Computed values

HSE predicts that a substitutional Al impurity at the Ge site in chalcopyrite BeGeP2 has a transition level above valence band (0/-1) of 0.06 eV and a transition level below conduction band (0/-1) of 1.56 eV. HSE predicts that Co on Ru's site in NaYRuH6 in F-43m (remark: further charges may be stable) has a transition level above valence band (+1/0) of 3.08 eV, a transition level below conduction band (+1/0) of 0.86 eV, a transition level above valence band (0/-1) of 3.27 eV and a transition level below conduction band (0/-1) of 0.68 eV. HSE predicts that a substitutional S impurity at the O site in Au2(Se2O5)(SeO3)2 in No. 15 (site 8f at 0.1 0.01 0.5) has a transition level above valence band (+2/0) of 1.28 eV and a transition level below conduction band (+2/0) of 1.70 eV. HSE gives Cl on Se's site in RhSbSe in P213 (remark: further charges may be stable) a transition level above valence band (+1/0) of 1.14 eV and a transition level below conduction band (+1/0) of 0.05 eV. DD-RSH-CAM predicts that Si on Ga's site in InGaN2 in I-42d has a transition level above valence band (+1/0) of 1.59 eV and a transition level below conduction band (+1/0) of 0.01 eV. r²SCAN with HSE06 band edges predicts that an O-on-N antisite in Zn2AlO2N in No. 36 (remark: further charges may be stable) has a transition level above valence band (+1/0) of 3.26 eV and a transition level below conduction band (+1/0) of 0.05 eV. HSE gives interstitial Y in Y2TeSe2 in Immm a transition level above valence band (+3/+2) of 1.60 eV and a transition level below conduction band (+3/+2) of 0.54 eV. DD-RSH-CAM gives Zn vacancy in ZnInAlO4 in Cmcm (remark: further charges may be stable) a transition level above valence band (+2/0) of 0.93 eV, a transition level below conduction band (+2/0) of 3.95 eV, a transition level above valence band (0/-1) of 2.58 eV, a transition level below conduction band (0/-1) of 2.31 eV, a transition level above valence band (-1/-2) of 2.92 eV and a transition level below conduction band (-1/-2) of 1.97 eV. HSE predicts that a substitutional N impurity at the S site in Li4P2S6 (lithium hexathiohypodiphosphate) in No. 164 (site 6i at 0.44 0.56 0.75) has a transition level above valence band (+1/0) of 0.36 eV, a transition level below conduction band (+1/0) of 3.36 eV, a transition level above valence band (0/-1) of 0.58 eV and a transition level below conduction band (0/-1) of 3.14 eV. r²SCAN with HSE06 band edges gives a Ti vacancy defect in TiSi2O6 in No. 15 (remark: further charges may be stable) a transition level above valence band (+1/-1) of 1.33 eV, a transition level below conduction band (+1/-1) of 3.88 eV, a transition level above valence band (-1/-2) of 3.61 eV and a transition level below conduction band (-1/-2) of 1.61 eV. DD-RSH-CAM predicts that a H interstitial in Cd2GeP4 in No. 62 has a transition level above valence band (+1/-1) of 1.05 eV and a transition level below conduction band (+1/-1) of 0.21 eV. HSE predicts that a Li interstitial in orthorhombic yttrium(III) fluoride in No. 62 (remark: further charges may be stable) has a transition level above valence band (+1/0) of 9.17 eV and a transition level below conduction band (+1/0) of 1.07 eV. r²SCAN with HSE06 band edges gives a Cu vacancy defect in enargite-type copper selenophosphate (site 2a at 0 0.15 0) a transition level above valence band (0/-1) of 0.04 eV and a transition level below conduction band (0/-1) of 1.02 eV. HSE gives interstitial O in AgBiCr2O8 in I-4 (remark: By its imaginary polar vibration the perfect crystal would distort at 0 K, and these numbers are for the undistorted form) a transition level above valence band (+2/+1) of 0.58 eV, a transition level below conduction band (+2/+1) of 1.97 eV, a transition level above valence band (+1/0) of 1.02 eV, a transition level below conduction band (+1/0) of 1.52 eV, a transition level above valence band (0/-2) of 1.69 eV and a transition level below conduction band (0/-2) of 0.85 eV. HSE predicts that an O vacancy defect complexed with a H interstitial in polar orthorhombic hafnium(IV) oxide in No. 29 has a transition level above valence band (-1/-3) of 5.52 eV and a transition level below conduction band (-1/-3) of 0.56 eV. DD-RSH-CAM predicts that a substitutional Cl impurity at the S site in NdPS in No. 62 (site 4c at 0.48 0.25 0.69) (remark: 4f levels left out) has a transition level above valence band (+1/0) of 0.76 eV and a transition level below conduction band (+1/0) of 0.02 eV. r²SCAN+rVV10 with HSE06 band edges gives an Ag-on-Ta antisite in Ag3TaS4 in No. 215 (remark: further charges may be stable) a transition level above valence band (-2/-3) of 2.31 eV and a transition level below conduction band (-2/-3) of 0.46 eV. r²SCAN with HSE06 band edges gives a Lu vacancy defect in fergusonite lutetium orthoniobate (remark: further charges may be stable) a transition level above valence band (+2/+1) of 1.12 eV, a transition level below conduction band (+2/+1) of 4.11 eV, a transition level above valence band (+1/0) of 1.21 eV, a transition level below conduction band (+1/0) of 4.02 eV, a transition level above valence band (0/-1) of 1.30 eV and a transition level above valence band (-1/-3) of 1.33 eV. HSE predicts that In vacancy in Ag2InAlO4 in P-3m1 has a transition level above valence band (-1/-2) of 0.82 eV, a transition level below conduction band (-1/-2) of 1.23 eV, a transition level above valence band (-2/-3) of 1.20 eV and a transition level below conduction band (-2/-3) of 0.84 eV. HSE predicts that an Al vacancy defect in sapphire (aluminum(III) oxide) (remark: v_Al(+2) can rearrange into a lower defect; the host may rearrange around v_Al(+2); the host may rearrange around v_Al(+1); v_Al can rearrange into a lower defect) has a transition level above valence band (+2/+1) of 0.72 eV and a transition level below conduction band (+2/+1) of 7.39 eV. DD-RSH-CAM gives a substitutional Si impurity at the Al site in Ag2Al2Te3Se in No. 5 (remark: further charges may be stable) a transition level above valence band (+1/-1) of 1.79 eV and a transition level below conduction band (+1/-1) of 0.68 eV. HSE gives a substitutional F impurity at the O site in Ba2In2O5 (barium indium oxide) in No. 46 (site 8c at 0.01 0.75 0.25) (remark: further charges may be stable) a transition level above valence band (+1/0) of 2.17 eV and a transition level below conduction band (+1/0) of 0.02 eV. r²SCAN with HSE06 band edges gives a Cu vacancy defect in wurtzite-stannite CZGeS a transition level above valence band (0/-1) of 0.09 eV and a transition level below conduction band (0/-1) of 1.68 eV. r²SCAN with HSE06 band edges predicts that N on C's site in Sc4C3 in I-43d (remark: further charges may be stable) has a transition level above valence band (+1/0) of 1.01 eV and a transition level below conduction band (+1/0) of 0.00 eV.